* CoZn3 (space group P63/mmc): DFT (r2SCAN) cell volume (Z = 2) 102.4 Å³
* CdTi2C (space group Cm): DFT (r2SCAN) cell volume (8 atoms) 119.7 Å³
* 2H-WS2 (space group P6_3/mmc): optB88-vdW cell volume (6 atoms) 110.8 Å³, volume per atom 18.46 Å³
* PtGaI5Cl2 (space group P-1): r2SCAN+D4 cell volume (18 atoms) 634.0 Å³
* Pb2GaNbO6 (space group P4/mmm): DFT (PBE) cell volume (Z = 1) 130.0 Å³, volume per atom 13.00 Å³
* ZnSr2TeO6 (space group P2_1/c): hybrid DFT (HSE06) cell volume (20 atoms) 251.8 Å³
* 2H-WSe2: rev-vdW-DF2 cell volume 123.8 Å³, number of atoms in the cell 6
* WHfAg2O6 (space group Fm-3m): PET-OMat-S+D3(BJ) (machine-learned potential) cell volume (Z = 4) 512.7 Å³
* InHf2C MAX phase: PET-OMat-S (machine-learned potential) cell volume (8 atoms) 142.2 Å³, volume per atom 17.77 Å³
* RuLi (space group P-6m2): DFT (PBEsol) cell volume (2 atoms) 26.29 Å³
* CoReTb (space group P3m1): DFT (r2SCAN) cell volume (12 atoms) 205.7 Å³
* Al3CrZr2 (space group R-3m): DFT (r2SCAN) cell volume (hexagonal axes) 318.2 Å³, number of formula units Z 3, volume per atom 17.68 Å³